First-principles data

cubic PdLaAs (F-43m, No. 216) by GGA-PBEsol -> unit cell volume (Z = 4) 278.6 Å³